| Compound | Symmetry | Case | Theory | Remark | Result |
|---|---|---|---|---|---|
| rhombohedral F6LiTa | R-3, No. 148 | S at the F position | r2SCAN with HSE06 band edges | further charges may be stable | (+/3+) defect level above the top of the valence band 3.36 eV; (+/3+) defect level below the bottom of the conduction band 5.25 eV; (0/+) defect level above the top of the valence band 4.03 eV; (0/+) defect level below the bottom of the conduction band 4.58 eV; (−/0) defect level above the top of the valence band 5.65 eV; (−/0) defect level below the bottom of the conduction band 2.96 eV |
| tetragonal Ba3Ga2O6 | I4/mmm, No. 139 | O-site vacancy, 8g site at (0, 0.5, 0.09) | DD-RSH-CAM | further charges may be stable; The perfect crystal gains by a distortion that a defect or a carrier set off in another calculation, so it is probably unstable at 0 K, and these numbers are for the undistorted form | (+/2+) defect level above the top of the valence band 3.62 eV; (+/2+) defect level below the bottom of the conduction band 0.07 eV; (0/+) defect level above the top of the valence band 3.67 eV; (0/+) defect level below the bottom of the conduction band 0.02 eV |
| monoclinic LaO9Ta3 | C2/m, No. 12 | Ta on the La site | r2SCAN with HSE06 band edges | further charges may be stable | (+/2+) defect level above the top of the valence band 2.91 eV; (+/2+) defect level below the bottom of the conduction band 0.88 eV |
| HfO4Zr | Pc, No. 7 | Y at the Zr position paired with W at the Hf position, atomically ordered alloy | PBE0 | some electrons of W_Hf–Y_Zr(-4) may be the host's own | (4−/3−) defect level above the top of the valence band 5.57 eV |
| monoclinic Na2O3S2 | P21/c, No. 14 | F at the O position, 4e site (0.16, 0.7, 0.12) | r2SCAN with HSE06 band edges | - | (−/0) defect level above the top of the valence band 2.95 eV; (−/0) defect level below the bottom of the conduction band 2.74 eV |
| trigonal Fr3LuO8P2 | P-3m1, No. 164 | Ca at the Lu position | DFT-HSE06 | further charges may be stable | (−/0) defect level above the top of the valence band 0.61 eV; (−/0) defect level below the bottom of the conduction band 5.47 eV |
| triclinic Ga7InO12 | P-1, No. 2 | interstitial Ga | DFT-HSE06 | - | (+/3+) defect level above the top of the valence band 3.69 eV; (+/3+) defect level below the bottom of the conduction band 0.24 eV |
| rhombohedral Ba3O6PtZn | R-3c, No. 167 | N at the O position | DFT-HSE06 | - | (0/+) defect level above the top of the valence band 0.68 eV; (0/+) defect level below the bottom of the conduction band 3.64 eV; (−/0) defect level above the top of the valence band 1.80 eV; (−/0) defect level below the bottom of the conduction band 2.51 eV |
| NiAs-type MgTe | - | Li at the Mg position | r2SCAN+rVV10 with HSE06 band edges | - | (−/0) defect level above the top of the valence band 0.02 eV; (−/0) defect level below the bottom of the conduction band 1.49 eV |
| m-GaTe | - | Sb at the Te position, Wyckoff position 4i (0.34, 0, 0.32) | r2SCAN+rVV10 with HSE06 band edges | - | (−/0) defect level above the top of the valence band 0.09 eV; (−/0) defect level below the bottom of the conduction band 1.59 eV |
| monoclinic Se5Te | C2, No. 5 | H interstitial | r2SCAN+rVV10 with HSE06 band edges | - | (−/+) defect level above the top of the valence band 0.70 eV; (−/+) defect level below the bottom of the conduction band 0.68 eV |
| Ba2AgSb | Fm-3m | Sn on Sb's site | r2SCAN+rVV10 with HSE06 band edges | - | (−/0) defect level above the top of the valence band 0.00 eV; (−/0) defect level below the bottom of the conduction band 0.47 eV |